{"formula": "Ba3TiAl2O9", "sg": "P-3m1, trigonal", "xc": "MACE-MPA-0 (machine-learned potential)", "unit cell volume [Å³]": 188.4, "number of formula units Z": 1, "volume per atom [Å³]": 12.56}
{"formula": "Hg3AsS4Cl", "sg": "P63mc", "xc": "GGA-PBE", "unit cell volume [Å³]": 494.6, "number of atoms in the cell": 18}
{"formula": "BiAu3S3", "sg": "P6_3, hexagonal", "xc": "r²SCAN+D4", "unit cell volume [Å³]": 329.7, "number of formula units Z": 2, "volume per atom [Å³]": 23.55}
{"formula": "SrCaZn4", "sg": "F-43m, cubic", "xc": "r²SCAN", "unit cell volume [Å³]": 502.6, "number of formula units Z": 4, "volume per atom [Å³]": 20.94}
{"formula": "NaBeSb", "sg": "P6_3/mmc, hexagonal", "xc": "BEEF-vdW", "unit cell volume (Z = 2) [Å³]": 141.5}
{"formula": "AgCoPdO4", "sg": "Imma, orthorhombic", "xc": "r²SCAN+U", "unit cell volume (28 atoms) [Å³]": 314.7}
{"formula": "HfVTi2O8", "sg": "Cmmm, orthorhombic", "xc": "SevenNet-0 (machine-learned potential)", "unit cell volume (Z = 2) [Å³]": 268.3}
{"formula": "WNi2Cu", "sg": "P4/mmm, tetragonal", "xc": "r²SCAN", "unit cell volume (Z = 1) [Å³]": 48.06}
{"formula": "A15 Ta3Au", "sg": "Pm-3n", "xc": "optB86b-vdW", "unit cell volume (8 atoms) [Å³]": 141.2}
{"formula": "Fe7CuAl14", "sg": "P4/mmm, tetragonal", "xc": "r²SCAN", "unit cell volume (22 atoms) [Å³]": 276.8}
{"formula": "Fe8Co4Si3Ge", "sg": "P-43m, cubic", "xc": "MACE-MPA-0 (machine-learned potential)", "unit cell volume [Å³]": 180.4, "number of formula units Z": 1}
{"formula": "stannite-type Cu2ZnSiTe4", "xc": "PET-OMAD-S (machine-learned potential)", "unit cell volume (Z = 2) [Å³]": 418.7}
{"formula": "PbTiTe3", "sg": "Amm2, orthorhombic", "xc": "MACE-MPA-0 (machine-learned potential)", "remark": "doubtful: it relaxed to a cell whose proportions differ from the given one's by over 8%", "unit cell volume [Å³]": 353.4, "number of formula units Z": 2, "volume per atom [Å³]": 35.34}
{"formula": "CoPtSi", "sg": "F-43m, cubic", "xc": "r²SCAN", "unit cell volume (12 atoms) [Å³]": 165.7}
{"formula": "Ba2In5Ge3", "sg": "P-4m2, tetragonal", "xc": "r²SCAN", "unit cell volume (10 atoms) [Å³]": 278.4, "volume per atom [Å³]": 27.84}
{"formula": "wurtzite ZnS", "sg": "P63mc", "xc": "PET-OMat-S (machine-learned potential)", "unit cell volume (4 atoms) [Å³]": 80.91, "volume per atom [Å³]": 20.23}